Computed values

* TaNiB [Cmcm], at 8 GPa: optB88-vdW theoretical electronic band gap 0.00 eV